With HSE06, we obtain for rock-salt YN (Fm-3m) a cell volume V (8 atoms) of 116.3 Å³.

With SOGGA, we obtain for Ta8PdPt (P-1) a cell volume V (10 atoms) of 169.8 Å³ and a volume per atom of 16.98 Å³.

With PET-OMat-S (machine-learned potential), we obtain for NiCa4S6 (R-3c, no. 167) a unit cell volume (hexagonal axes) of 1399 Å³ and a number of atoms in the cell of 66.

Calculations on Sc3Si2 (P4/mbm, no. 127) with PBE yield a unit cell volume of 193.7 Å³ and a number of formula units Z of 2.